Calculated properties

Calculations on potassium boride (KB₆) (Pm-3m) with r²SCAN, for the best-conducting or the mean polarisation yield a photon energy at which the interband ε_2 reaches 1 for the best-conducting or the mean polarization of 0.36 eV and a lowest plasmon resonance energy (max-conductivity or avg. polarization) of 2.11 eV.